Calculated properties

Q: What does r2SCAN+rVV10 give for PbCuCmSe3 (No. 63)?
A: The electron effective mass along b is 0.49 m₀, the electron effective mass along a is 0.56 m₀ and the electron effective mass m_e* along the c direction is 2.3 m₀.

Q: What does r2SCAN+U give for Mo2O2(PO4)(P2O7) (P21/c)?
A: The electron effective mass m_e* along the c direction is 2.3 m₀.

Q: What does r2SCAN+rVV10 give for C11H12Cl2 (No. 2)?
A: The effective electron mass at 12° to the [011] direction is 1.4 m₀, the effective electron mass at 15° to the [01−1] direction is 4.4 m₀ and the m_e* (16° from a*) is 7.4 m₀.

Task: estimate the DFT-r2SCAN result for CaY2S4 (Pnma).
Answer: electron effective mass along b 0.33 m₀, electron effective mass m_e* along the c direction 0.81 m₀ and electron effective mass along a 1.3 m₀

Task: estimate the r2SCAN+U result for Ce3CmV4O16 (C222).
Answer: electron effective mass along a 0.66 m₀, electron effective mass along b 1.4 m₀ and electron effective mass m_e* along the c direction 1.4 m₀

Q: What does r2SCAN+U give for CaYMo2O8 (No. 82)?
A: The ab-plane effective electron mass is 4.2 m₀ and the electron effective mass m_e* along the c direction is 18 m₀.

Task: estimate the r2SCAN+rVV10 result for PbIn2Cl4 (No. 55).
Answer: electron effective mass m_e* along the c direction 0.30 m₀, electron effective mass along a 1.1 m₀ and electron effective mass along b 5.6 m₀

Q: What does DFT-r2SCAN give for Li2PaF7 (No. 15)?
A: The m_e* at 11° from c is 39 m₀.

Task: estimate the r2SCAN+rVV10 result for BiGeTe3 (No. 162).
Answer: ab-plane effective electron mass 0.22 m₀ and electron effective mass m_e* along the c direction 0.17 m₀

Q: What does DFT-r2SCAN give for CsBiF6 (No. 148)?
A: The ab-plane effective electron mass is 1.3 m₀ and the electron effective mass m_e* along the c direction is 1.7 m₀.

Q: What does DFT-r2SCAN give for Nb4SiSe8 (No. 160)?
A: The ab-plane effective electron mass is 0.93 m₀ and the electron effective mass m_e* along the c direction is 1.1 m₀.

Task: estimate the DFT-r2SCAN result for CuIrS2 (No. 11).
Answer: m_e* (7° from a*) 0.47 m₀ and electron effective mass perpendicular to that direction 0.38 m₀

Task: estimate the r2SCAN+U+rVV10 result for FeCl3 (No. 149).
Answer: ab-plane effective electron mass 7.8 m₀

Task: estimate the r2SCAN+U result for Cs2RbCrOF5 (No. 42).
Answer: electron effective mass along b 6.0 m₀, electron effective mass along a 6.2 m₀ and electron effective mass m_e* along the c direction 12 m₀

Task: estimate the r2SCAN+rVV10 result for C9H13N5S2 (No. 2).
Answer: effective electron mass along a direction 20° from [010] 3.8 m₀, m_e* (33° from a*) 9.1 m₀ and m_e* at 10° from the ab-plane normal 28 m₀

Q: What does DFT-r2SCAN give for Y2TeO6 (No. 14)?
A: The electron effective mass along b is 0.68 m₀, the m_e* (4° from a*) is 0.85 m₀ and the m_e* at 4° from c is 0.96 m₀.